Calculated properties

Within DFT-PBEsol, MoCuCo (P2$_1$/m, monoclinic) (fixed MoIrCo cell) is found to have an electronic density of states near the Fermi level (within about 0.2 eV) of 0.675 states/eV per atom.
InAlB$_2$P$_4$ (P3m1, trigonal) (under biaxial strain of -4.5% in the (0001) plane) was studied in DFT-HSE06, where its electronic density of states near the Fermi level (within about 0.2 eV) equals 0.164 states/eV per atom.
Within DFT-HSE06, the (100) surface of Ta$_4$Mo$_3$ (C2/m, monoclinic) (film thickness 5.1 Å) is found to have an electronic density of states near the Fermi level (within about 0.2 eV) of 0.658 states/eV per atom.
WCoRu$_3$ (Cm, monoclinic) was studied in vdW-DF3-opt1, where its electronic density of states near the Fermi level (within about 0.2 eV) equals 0.989 states/eV per atom.
Within DFT-r2SCAN, HfTiSe2Te2 (P3m1) is found to have an electronic density of states near the Fermi level (within about 0.2 eV) of 0.268 states/eV per atom.
Within DFT-PBEsol, Cr5Rh (P4/mmm) (remark: doubtful) is found to have an electronic density of states near the Fermi level (within about 0.2 eV) of 0.971 states/eV per atom, a spin polarization near E$_F$ of 11.83 %, an arithmetic mean of the Voigt and Reuss shear moduli of 108.7 GPa, a Young's modulus E in the Hill approximation of 279.6 GPa, an elastic constant C$_{11}$ of 373.2 GPa and an elastic constant C$_{12}$ of 67.93 GPa.
Mn$_2$C (Pnnm, orthorhombic) was studied in v2-sregTM, where its electronic density of states near the Fermi level (within about 0.2 eV) equals 0.805 states/eV per atom, its spin polarization near E$_F$ equals 28.00 % and its maximum local spin moment equals 2.020 μB.
LaLuP2 (P4/mmm) was studied in DFT-HSE06, where its electronic density of states near the Fermi level (within about 0.2 eV) equals 0.032 states/eV per atom.
LaPtZn$_2$ (R3m, rhombohedral) was studied in WC, where its electronic density of states near the Fermi level (within about 0.2 eV) equals 0.610 states/eV per atom and its average band velocity magnitude at E$_F$ equals 4.515 10⁵ m/s.
LaZnSi (P6$_3$/mmc, hexagonal) was studied in HISS, where its electronic density of states near the Fermi level (within about 0.2 eV) equals 0.529 states/eV per atom, its arithmetic mean of the Voigt and Reuss shear moduli equals 67.16 GPa, its Young's modulus E in the Hill approximation equals 158.7 GPa, its elastic constant C$_{11}$ equals 190.3 GPa, its elastic constant C$_{12}$ equals 39.56 GPa and its elastic constant C$_{13}$ equals 41.89 GPa.
Within HISS, delafossite PdCoO2 (R-3m) is found to have an electronic density of states near the Fermi level (within about 0.2 eV) of 0.066 states/eV per atom.
SrCa$_6$ (R$\bar{3}$, rhombohedral) was studied in DFT-PBEsol, where its electronic density of states near the Fermi level (within about 0.2 eV) equals 1.575 states/eV per atom.
Within DFT (LDA), A15 Nb$_3$Sn (+2.4% [001] uniaxial strain) is found to have an electronic density of states near the Fermi level (within about 0.2 eV) of 1.268 states/eV per atom.
Within DFT (LDA), La$_2$AgCu$_3$ (Pmm2, orthorhombic) is found to have an electronic density of states near the Fermi level (within about 0.2 eV) of 0.660 states/eV per atom.
K2HfRuO6 (Fm-3m) (at the lattice parameters of K2NbRuO6) was studied in rev-vdW-DF2+SOC, where its electronic density of states near the Fermi level (within about 0.2 eV) equals 0.469 states/eV per atom.
ZrNiSb (P6$_3$mc, hexagonal) was studied in r2SCAN+rVV10, where its electronic density of states near the Fermi level (within about 0.2 eV) equals 0.435 states/eV per atom.
Within GAM, LaFeCo (Imma, orthorhombic) (fixed ScFeCo cell) is found to have an electronic density of states near the Fermi level (within about 0.2 eV) of 1.262 states/eV per atom, a spin polarization near E$_F$ of -59.36 % and a maximum local spin moment of 2.215 μB.
Within DFT (LDA), Hf$_5$Bi$_4$ (I4/m, tetragonal) (under biaxial strain of +0.8% in the (001) plane) is found to have an electronic density of states near the Fermi level (within about 0.2 eV) of 0.984 states/eV per atom.
Within DFT-PBEsol, Sr2MgZnN (P4/mmm) is found to have an electronic density of states near the Fermi level (within about 0.2 eV) of 0.666 states/eV per atom, an arithmetic mean of the Voigt and Reuss shear moduli of 27.82 GPa, a Young's modulus E in the Hill approximation of 69.45 GPa, an elastic constant C$_{11}$ of 86.39 GPa, an elastic constant C$_{12}$ of 18.56 GPa and an elastic constant C$_{13}$ of 26.61 GPa.
Within mBEEF, W$_3$Mo$_5$ (Im$\bar{3}$m, cubic) is found to have an electronic density of states near the Fermi level (within about 0.2 eV) of 0.496 states/eV per atom.
ZrTiN$_2$ (Pmmn, orthorhombic) was studied in DFT-r2SCAN, where its electronic density of states near the Fermi level (within about 0.2 eV) equals 0.379 states/eV per atom, its arithmetic mean of the Voigt and Reuss shear moduli equals 167.7 GPa, its Young's modulus E in the Hill approximation equals 416.5 GPa, its Poisson's ratio (Hill) equals 0.242, its polycrystalline longitudinal sound velocity equals 8.783 km/s and its speed of sound (shear waves, polycrystal) equals 5.127 km/s.
Sc2TeS (P63/mmc) (-1.2% biaxial strain in the (0001) plane) was studied in DFT-r2SCAN, where its electronic density of states near the Fermi level (within about 0.2 eV) equals 0.330 states/eV per atom, its strain energy E$_s$ equals 2.724 meV per atom and its ⟨σ$_∥$⟩ (tension positive) equals -1.793 GPa.
Within DFT-HSE06, the (110) surface of ScPdIn$_2$ (C2/m, monoclinic) (film thickness 9.0 Å) is found to have an electronic density of states near the Fermi level (within about 0.2 eV) of 0.462 states/eV per atom.
TaO (R$\bar{3}$m, rhombohedral) was studied in DFT-HSE06, where its electronic density of states near the Fermi level (within about 0.2 eV) equals 0.357 states/eV per atom and its average band velocity magnitude at E$_F$ equals 9.374 10⁵ m/s.